Q: What does PBE give for Tm5Ag12In3 (space group R-3m) (spin-restricted)?
A: The mass per unit volume is 9.99 g/cm^3 and the density of states at the Fermi level is 0.44 per eV per atom.

Q: What does r2SCAN give for EuHfP2 (space group R-3m)?
A: The mass per unit volume is 7.63 g/cm^3, the formation energy ΔEcp relative to the most competing phases is -134 meV/atom, the cohesive energy (E_coh) is 5.35 eV/atom and the density of states at the Fermi level is 0.48 per eV per atom.

Q: What does r2SCAN give for lithium orthomolybdate (Li2MoO4) (space group Pnma)?
A: The mass per unit volume is 3.11 g/cm^3, the formation energy ΔEcp relative to the most competing phases is 36 meV/atom and the cohesive energy (E_coh) is 5.17 eV/atom.
Experiment gives Li2MoO4 (R-3) a density of 3.03 g/cm³ (single crystal).

Task: estimate the r2SCAN result for K2SnBi (space group Pbcm).
Answer: mass per unit volume 4.51 g/cm^3, formation energy ΔEcp relative to the most competing phases -15 meV/atom, cohesive energy (E_coh) 2.26 eV/atom and density of states at the Fermi level 0.18 per eV per atom

Q: What does r2SCAN+rVV10 give for Ca4Ni3C8 (space group R-3m) (spin-restricted)?
A: The mass per unit volume is 2.59 g/cm^3, the cohesive energy (E_coh) is 5.56 eV/atom and the density of states at the Fermi level is 0.70 per eV per atom.

Task: estimate the r2SCAN result for LiY2Rh3 (space group R-3m).
Answer: mass per unit volume 7.89 g/cm^3, formation energy ΔEcp relative to the most competing phases 68 meV/atom, cohesive energy (E_coh) 4.97 eV/atom and density of states at the Fermi level 0.62 per eV per atom

Q: What does r2SCAN+U give for Mn2OF3 (space group Cmcm)?
A: The mass per unit volume is 4.24 g/cm^3 and the formation energy ΔEcp relative to the most competing phases is 33 meV/atom.

Task: estimate the r2SCAN result for Re4Tc (space group R-3m).
Answer: mass per unit volume 19.15 g/cm^3, formation energy ΔEcp relative to the most competing phases 5 meV/atom, cohesive energy (E_coh) 7.28 eV/atom and density of states at the Fermi level 0.64 per eV per atom

Q: What does PBE+U give for CoFeF6 (space group P2_1/c)?
A: The mass per unit volume is 3.45 g/cm^3.

Task: estimate the PBEsol result for NP-LaPtSn.
Answer: mass per unit volume 10.71 g/cm^3 and density of states at the Fermi level 0.76 per eV per atom

Q: What does r2SCAN give for Hf2RuIr (space group Fm-3m)?
A: The mass per unit volume is 15.73 g/cm^3, the formation energy ΔEcp relative to the most competing phases is 62 meV/atom, the cohesive energy (E_coh) is 7.43 eV/atom and the density of states at the Fermi level is 0.53 per eV per atom.

Q: What does r2SCAN+rVV10 give for TiTa3B4 (space group Pmm2)?
A: The mass per unit volume is 11.98 g/cm^3, the formation energy ΔEcp relative to the most competing phases is -9 meV/atom, the cohesive energy (E_coh) is 7.82 eV/atom and the density of states at the Fermi level is 0.22 per eV per atom.

Q: What does r2SCAN+rVV10 give for CsCu5S3 (space group Pmma)?
A: The mass per unit volume is 5.55 g/cm^3, the formation energy ΔEcp relative to the most competing phases is 0 meV/atom and the cohesive energy (E_coh) is 3.89 eV/atom.

Task: estimate the r2SCAN+rVV10 result for LuAu4 (space group I4/m) (spin-restricted).
Answer: mass per unit volume 17.56 g/cm^3, cohesive energy (E_coh) 4.59 eV/atom and density of states at the Fermi level 0.262 per eV per atom

Q: What does r2SCAN give for BePdS2 (space group P42/mmc)?
A: The mass per unit volume is 4.50 g/cm^3, the formation energy ΔEcp relative to the most competing phases is 28 meV/atom and the cohesive energy (E_coh) is 4.27 eV/atom.

Task: estimate the PBE result for KScS2 (space group R-3m).
Answer: mass per unit volume 2.64 g/cm^3 and cohesive energy (E_coh) 4.55 eV/atom

Q: What does vdW-DF3-opt2 give for PbGe3Se4 (space group R3m)?
A: The mass per unit volume is 6.30 g/cm^3 and the formation energy ΔEcp relative to the most competing phases is 26 meV/atom.

Task: estimate the r2SCAN result for Tl2PbGeI6 (space group R3).
Answer: mass per unit volume 5.47 g/cm^3, formation energy ΔEcp relative to the most competing phases 39 meV/atom and cohesive energy (E_coh) 2.42 eV/atom

Task: estimate the PBEsol result for Sc3Co (space group C2/m).
Answer: mass per unit volume 4.13 g/cm^3 and density of states at the Fermi level 1.18 per eV per atom

Task: estimate the r2SCAN+rVV10 result for IrBrCl2 (space group C2/m).
Answer: mass per unit volume 6.08 g/cm^3, formation energy ΔEcp relative to the most competing phases 2 meV/atom and cohesive energy (E_coh) 3.56 eV/atom

Q: What does r2SCAN give for Na6(C2)(CN2)2 (space group C2/m)?
A: The mass per unit volume is 2.12 g/cm^3 and the cohesive energy (E_coh) is 4.38 eV/atom.

Q: What does r2SCAN give for delafossite copper(I) chromite?
A: The mass per unit volume is 5.66 g/cm^3, the formation energy ΔEcp relative to the most competing phases is -50 meV/atom and the cohesive energy (E_coh) is 5.03 eV/atom.

Q: What does PBEsol give for SrCaHfMnO6 (space group Pmmm)?
A: The mass per unit volume is 6.320 g/cm^3, the average nearest-neighbor distance ⟨dNN⟩ is 2.074 Å, the lattice constant a is 3.981 Å, the unit-cell parameter b is 5.485 Å, the lattice constant c is 5.500 Å and the ⟨d⟩ from the Hf site to its 6 NNs is 2.015 Å.

Q: What does r2SCAN+rVV10 give for Pb3InSe3Cl (space group R3m)?
A: The mass per unit volume is 7.05 g/cm^3, the formation energy ΔEcp relative to the most competing phases is 50 meV/atom and the cohesive energy (E_coh) is 3.40 eV/atom.